Sb8Se3S9 (space group P-1), conduction electrons
functional: HSE06 hybrid DFT
thermoelectric power at 900 K and a carrier density of 1e+18 cm⁻³: -629 μV K⁻¹
thermoelectric power at 900 K and a carrier density of 1e+19 cm⁻³: -431 μV K⁻¹
thermoelectric power at 900 K and a carrier density of 1e+20 cm⁻³: -234 μV K⁻¹
thermoelectric power at 900 K and a carrier density of 1e+21 cm⁻³: -58 μV K⁻¹